First-principles data

formula; symmetry; system; method; remark; result
YSc2As3; I4/mmm, No. 139; -; MS-B86bl; -; DOS within ~0.2 eV of E_F 0.105 states/eV per atom
zirconium pyroarsenate; C2/c, No. 15; conduction electrons; HSE06+SOC; -; "largest ratio of power factor to scattering time at 300 K 13 ×10¹⁰ W/(m K² s); largest ratio of power factor to scattering time at 600 K 28 ×10¹⁰ W/(m K² s); largest ratio of power factor to scattering time at 900 K 35 ×10¹⁰ W/(m K² s)"
Sc2PtIn; P4/mmm, No. 123; -; r²SCAN; -; "unscreened free-carrier plasma energy ħω_p 4.73 eV; lowest bare plasma energy over all polarisations 4.57 eV; lowest plasmon energy 11.85 eV; quasi-static Q_LSPR (−ε_1/ε_2) at 633 nm 0.09; opaque-surface solar absorptance α_sol 45 %; T_vis of a 10 nm film 34 %"
In2Ga3P2As3; Imm2, No. 44; -; MACE-MPA-0 (machine-learned potential); -; lowest zone-center optical phonon frequency (negative if imaginary) 52.05 1/cm
Fe8Co2GaSn; I4/mmm, No. 139; -; r²SCAN; -; volume 12.5 Å³/atom
4H-silicon carbide; -; complex of H at an interstitial site and N at an interstitial site (H_i–N_i); HSE06; N_i can rearrange into a lower defect; "pairing energy (H_i^{•} + N_i^{×} → (H_i-N_i)^{•}, isolated defects minus complex) 2.09 eV; pairing energy (H_i^{•} + N_i′ → (H_i-N_i)^{×}, isolated defects minus complex) 3.52 eV"
MgGe(SO4)3; R3c; -; r²SCAN; -; "modulus of the germanium nuclear quadrupole coupling e²Qq/h 4.35 MHz; highest-frequency Ge NQR line 0.724 MHz; principal EFG component V_zz at the S site -4.42 ×10²¹ V/m²; S-site field-gradient asymmetry parameter 0.35; modulus of the sulfur nuclear quadrupole coupling e²Qq/h 7.42 MHz; highest-frequency S NQR line 3.79 MHz"
GaAl2MoTe6; P1, No. 1; -; r²SCAN+rVV10; -; formation enthalpy -0.40 eV per atom
ScMgIr; I4mm, No. 107; -; r²SCAN; -; "modulus of the magnesium nuclear quadrupole coupling e²Qq/h 1.65 MHz; highest-frequency Mg NQR line 0.496 MHz"
Cs6PoO6; R-3, No. 148; -; r²SCAN; -; "principal EFG component V_zz at the O site 12.8 ×10²¹ V/m²; O-site field-gradient asymmetry parameter 0.00; modulus of the oxygen nuclear quadrupole coupling e²Qq/h 7.91 MHz; highest-frequency O NQR line 2.37 MHz"
wurtzite AlN; P63mc; Ga on Al's site next to Y on Al's site; r²SCAN; at or just beyond a band edge in HSE06; (0/-) defect level above the top of the valence band 5.22 eV
AlHSe; Pnnm, No. 58; -; r²SCAN+rVV10 shifted to the HSE06 gap; -; "refractive index in the long-wavelength limit 2.17; electronic dielectric constant 4.72; n(589 nm) 2.25; long-wavelength birefringence 0.109; Δn at 589 nm 0.122; Abbe value 21"
Au4Zn3; R-3m, No. 166; -; r²SCAN; -; mean imaginary part of the interband dielectric function from 800 to 2500 nm 45
Zr3Pt2NiSi3; P3m1, No. 156; on the lattice of Ti3Pt2NiSi3; WC; -; direction-averaged hole mass m_h (harmonic mean) 1.271 m_e
CaPd2Zn; R-3m, No. 166; -; r²SCAN; metallic, and in good metals electrons carry most of the heat; "Pugh's ductility index (B/G) 2.16; longitudinal wave speed c_L 3.70 km/s; shear wave velocity 1.98 km/s; average sound velocity 2.21 km/s; Θ_D 244 K; glass limit of κ_lat 0.59 W/m-K"
Ba2SrFe2O6; I4/mmm; -; r²SCAN; -; "T_N 385 K; mean-field critical temperature 746 K; paramagnetic Curie temperature θ_p -716 K; magnon bandwidth 83 meV; fastest spin-wave speed 35 km/s"
CsK2TeF; P4/mmm, No. 123; -; r²SCAN+rVV10; -; "nearest-neighbour bond length d(K–F) 2.70 Å; nearest-neighbour bond length d(Cs–F) 2.79 Å; nearest-neighbour bond length d(Cs–Te) 3.81 Å"
Y2Bi2O7; P2_1, No. 4; -; r²SCAN; -; "per-atom electron population of the occupied O(2p) states 5.0; occupied O 2p band centre relative to the VBM -3.40 eV"
SrLaMgRuO6; Pc, No. 7; -; r²SCAN and HSE06; -; "elastic stiffness constant C11 264 GPa; elastic stiffness constant C12 104 GPa; elastic stiffness constant C13 114 GPa; elastic stiffness constant C22 227 GPa; elastic stiffness constant C23 82.7 GPa; elastic stiffness constant C33 258 GPa"
Ca2CuZn2P3; P6_3/mmc, No. 194; -; r²SCAN+SOC; The undoped crystal's own electrons and holes change the coefficient by 10 μV/K or more up to 10¹⁹ per cm³ at 600 K and up to 10¹⁹ at 900 K, and the second set's often at heavier doping and lower temperature too. Those values hang on the gap, and on giving electrons and holes the same relaxation time. r2SCAN usually makes a gap too narrow. HSE06 gives these bands a gap of 0.88 eV; "intrinsic electrical conductivity in the a direction divided by the relaxation time at 300 K 0.0011 ×10¹⁸ per Ω m s; intrinsic electrical conductivity in the a direction divided by the relaxation time at 600 K 0.22 ×10¹⁸ per Ω m s; intrinsic electrical conductivity in the a direction divided by the relaxation time at 900 K 1.7 ×10¹⁸ per Ω m s"
NiAs-type chromium antimonide; P6_3/mmc, No. 194; -; r²SCAN; -; "plasma energy ħω_p 2.85 eV; root-mean-square Fermi velocity 3.67 ×10⁵ m/s; ρ_0λ product 29.2 ×10⁻¹⁶ Ω m²; ω_p,min 2.83 eV; max. plasma freq. 2.90 eV; product of bulk resistivity and mean free path (ρ_0λ) along the optimal axis 24.3 ×10⁻¹⁶ Ω m²"
C8H12Ag2FeN4O2S2; P2_1/c, No. 14; -; r²SCAN+rVV10; -; "E_above_hull 355 meV/atom; cohesive energy of the solid 4.32 eV per atom; crystal density 2.47 g cm⁻³"
C16H14BrCuN2O; P-1, No. 2; -; r²SCAN+rVV10; -; "E_above_hull 196 meV/atom; cohesive energy of the solid 5.06 eV per atom; crystal density 1.86 g cm⁻³"
MnPd8Au2; C2/m, No. 12; -; r²SCAN; -; "Mn 3d partial density of states at the Fermi level per eV per Mn atom 0.10; Pd 4d partial density of states at the Fermi level per eV per Pd atom 0.89; Au 5d partial density of states at the Fermi level per eV per Au atom 0.23"
Rb3PtH5; P4/mbm, No. 127; -; GW (G0W0 from r²SCAN); -; computed E_g 5.14 eV
Sc12In3Sn; P4/mmm, No. 123; -; r²SCAN; -; "Sc 3d partial density of states at the Fermi level per eV per Sc atom 0.74; In 5s partial density of states at the Fermi level per eV per In atom 0.008; In 5p partial density of states at the Fermi level per eV per In atom 0.29; Sn 5s partial density of states at the Fermi level per eV per Sn atom 0.006; Sn 5p partial density of states at the Fermi level per eV per Sn atom 0.27"
CaScNi2Ge2; P-3m1, No. 164; -; r²SCAN; -; volume 17.4 Å³/atom
Mg4In3Bi4; Immm; -; r²SCAN+rVV10; -; "avg. Bader vol. (Mg) 8.5 Å³; avg. Bader vol. (In) 30.5 Å³; avg. Bader vol. (Bi) 45.4 Å³"
TlInBr3; P21/c; -; r²SCAN+rVV10; -; "crystal density 5.32 g cm⁻³; energy relative to competing phases 46 meV/atom; cohesive energy of the solid 2.80 eV per atom"
Sc3Mg3PdAu2; P-62m, No. 189; -; r²SCAN; -; "real permittivity ε′ at 633 nm -8.8; imaginary permittivity ε″ at 633 nm 13"
TiPd2Cu; I4/mmm; (112) surface; r²SCAN; -; surface energy γ 1.87 J/m^2
Fe2Pd; Fd-3m, No. 227; -; r²SCAN; -; bulk modulus K 172 GPa